crystal & symmetry & functional & result \\
\hline
Fm-3m CaS(100) on C2/m In2Ge2O7(110) & - & r2SCAN+rVV10 & work of separation 0.982 J/m²; shortest distance across 2.26 Å; interface dipole -1.31 eV \\
SrZrSi$_{2}$O$_{7}$ & #5 & r²SCAN & largest longitudinal e 0.73 C/m²; largest longitudinal d 4.1 pC/N; largest shear d 10.4 pC/N; size of hydrostatic d 1.3 pC/N; largest longitudinal g 39.7 mV m/N; largest thickness coupling k2 2.3 % \\
vacancy-ordered double perovskite Rb$_{2}$PdBr$_{6}$ & #225 & r2SCAN+rVV10 & highest phonon frequency 262 cm-1; highest longitudinal phonon frequency at gamma 262 cm-1; mean phonon frequency 105 cm-1; Debye temperature of the mean phonon frequency 202 K; widest phonon gap 50 cm-1; zero point energy 19.5 meV/atom \\
InPuO4 & Cmmm & r2SCAN shifted to the HSE06 gap & theoretical onset above band gap 0.23 eV; onset of direct absorption at 10 per μm 3.20 eV; direct absorption at 589 nm 0.00 per μm; efficiency of an ideal solar cell 0.5 μm thick by direct absorption 9.9 % \\
Tb2Al3Si2 & C2/m & r²SCAN & mean interband ε2 from 800 to 2500 nm 31 \\
SrIrGa$_{2}$ & #59 & r²SCAN & nearest neighbours (Ir–Ga) 2.54 Å; nearest neighbours (Sr–Ga) 3.25 Å \\
Cm$_{5}$Ru$_{2}$O$_{12}$ & #12 & r²SCAN & electron mass (along a) 2.5 m_e; electron mass (along b) 4.4 m_e \\
La$_{5}$Au$_{2}$Sb & #140 & r²SCAN & theoretical band gap with spin-orbit coupling 0.00 eV \\
Ba5Sn2Bi5 & C2/m & r2SCAN+rVV10 & band centre from the Fermi level (filled shells, Bi 6s) -10.76 eV; electrons per atom (filled shells, Bi 6p) 4.2; band centre from the Fermi level (filled shells, Bi 6p) -2.07 eV \\
KGe$_{3}$P$_{3}$ & #62 & r2SCAN+rVV10 & mean surface energy of the equilibrium shape 0.59 J/m²; share of the equilibrium shape on its main form of face 33 %; flatness of the equilibrium shape 1.78; elongation of the equilibrium shape 1; sphericity of the equilibrium shape 0.87; formation energy of a 5 nm particle -0.134 eV per atom \\
Co$_{2}$ZnGa$_{5}$ & #84 & r2SCAN+SOC & spin magnetisation 0.08 T \\
Sr2MgAg3In4 & P-4m2 & r²SCAN & states at the Fermi level per eV per atom of its element (Sr 4d) 0.56; states at the Fermi level per eV per atom of its element (Ag 4d) 0.063; states at the Fermi level per eV per atom of its element (In 5s) 0.051; states at the Fermi level per eV per atom of its element (In 5p) 0.78 \\